DFT results

DFT (r2SCAN) run on Sn3FeV12 (#47) finished: site moments (Fe) = -2.07 μB
hybrid DFT (HSE06) run on GaInAg2Te4(001) (#82), terminated by half a plane of Te, with AgGa beneath, from the bulk band edges finished: surface electron affinity = 3.9 eV
DFT (r2SCAN) run on Sn3AlPt2Ca2 (#8) finished: elastic constant (C11) = 95.9 GPa, elastic constant (C12) = 44.1 GPa, elastic constant (C13) = 30.8 GPa, elastic constant (C22) = 154 GPa, elastic constant (C23) = 87.2 GPa, elastic constant (C33) = 112 GPa
hybrid DFT (HSE06) run on NbNi (#221) finished: theoretical band gap = 0.0 eV